Computed values

| compound | theory | remark | harmonic (Allen-Feldman) thermal conductivity at 600 K [W/mK] |
|---|---|---|---|
| amorphous WO3-doped HfO2 (17 mol% WO3) | r2SCAN+rVV10 | a learned potential made the glass; this method failed its lab check; its conductivities tend to be low | 0.839 |